DFT results

r2SCAN meta-GGA gives ZrRuPtIn in F-43m a Zr 4d electron count per atom (filled states) of 2.9, a centroid of the occupied Zr 4d PDOS (E_F = 0) of -3.26 eV, a Ru 4d electron count per atom (filled states) of 7.5, a centroid of the occupied Ru 4d PDOS (E_F = 0) of -2.30 eV, a Pt 5d electron count per atom (filled states) of 8.9 and a centroid of the occupied Pt 5d PDOS (E_F = 0) of -4.24 eV. r2SCAN+rVV10 predicts that Ta2VSe4S2 in R3m has a V/N of 20.8 Å³ per atom. r2SCAN meta-GGA gives Zr2TaC2 in C2/c a γ (most stable face and termination) of 1.99 J/m^2 and a WF of the most easily formed facet in its most stable termination of 3.51 eV. r2SCAN+rVV10 gives BiSe₂Br₄ in P1̄, triclinic a calculated band-gap energy of 0.83 eV. r2SCAN+rVV10 gives Ca₂In₃Bi₃ in Pmmm, orthorhombic a calcium 3d density of states at the Fermi energy per eV per calcium atom of 0.26, an indium 5s density of states at the Fermi energy per eV per indium atom of 0.13, an indium 5p density of states at the Fermi energy per eV per indium atom of 0.30, a bismuth 6s density of states at the Fermi energy per eV per bismuth atom of 0.032 and a bismuth 6p density of states at the Fermi energy per eV per bismuth atom of 0.42. DD-RSH-CAM gives H in an interstitial position (Hᵢ) in strontium magnesium fluoride (SrMgF₄) in Cmc2₁, orthorhombic an E(+/-) - E_VBM of 9.40 eV and an E_CBM - E(+/-) of 3.97 eV. r2SCAN with HSE06 band edges predicts that VSi₂ on Si(001), with Ir segregated at the interface (remark: this method failed its lab check) has a Schottky barrier to the conduction band of 0.69 eV and a Schottky barrier to the valence band of 0.43 eV. r2SCAN meta-GGA gives Ta₃Nb₆Mo in P2₁/m, monoclinic an average QTAIM atomic volume of Ta of 18.8 Å^3, an average QTAIM atomic volume of Nb of 17.0 Å^3 and an average QTAIM atomic volume of Mo of 19.1 Å^3.